Simulation summary

Q: What does Boltzmann equation in r2SCAN+rVV10 give for GdGaCl (space group #166) (temperature: 300) (remark: without scattering by electrons or spins; metallic, and in good metals electrons carry most of the heat; the lattice part leaves out scattering by electrons, so may be too high)?
A: The isotropically averaged lattice contribution to the thermal conductivity at 300 K (vdW-corrected r2SCAN) is 6.04 W m⁻¹ K⁻¹, the minimum principal component of κ<sub>ph</sub>(300 K) from the BTE at the r²SCAN level is 0.96 W m⁻¹ K⁻¹ and the ratio of maximum to minimum directional lattice thermal conductivity at 300 K from the Boltzmann transport equation with the r2SCAN functional is 8.96.

Q: What does Boltzmann equation in r2SCAN+rVV10 give for BaSn<sub>2</sub> (space group #164) (temperature: 300) (remark: without scattering by electrons; metallic, and in good metals electrons carry most of the heat; the lattice part leaves out scattering by electrons, so may be too high)?
A: The isotropically averaged lattice contribution to the thermal conductivity at 300 K (vdW-corrected r2SCAN) is 9.28 W m⁻¹ K⁻¹, the minimum principal component of κ<sub>ph</sub>(300 K) from the BTE at the r²SCAN level is 8.28 W m⁻¹ K⁻¹ and the ratio of maximum to minimum directional lattice thermal conductivity at 300 K from the Boltzmann transport equation with the r2SCAN functional is 1.18.

Task: estimate the Boltzmann equation in r2SCAN+rVV10 result for Zn<sub>3</sub>GeAs<sub>2</sub>Se<sub>2</sub> (space group #115) (temperature: 300).
Answer: isotropically averaged lattice contribution to the thermal conductivity at 300 K (vdW-corrected r2SCAN) 15.3 W m⁻¹ K⁻¹, minimum principal component of κ<sub>ph</sub>(300 K) from the BTE at the r²SCAN level 11.94 W m⁻¹ K⁻¹, ratio of maximum to minimum directional lattice thermal conductivity at 300 K from the Boltzmann transport equation with the r2SCAN functional 1.42, ⟨Γ/ω⟩ (phonon BTE, r2SCAN, 300 K) 0.93 % and off-diagonal share of the lattice thermal conductivity at 300 K from r2SCAN Boltzmann transport 0.80 %